DFT results

At the r2SCAN+rVV10 level, C12H30IN6NaO6 (R-3) shows a formation energy from the elements of -0.4 eV atom⁻¹.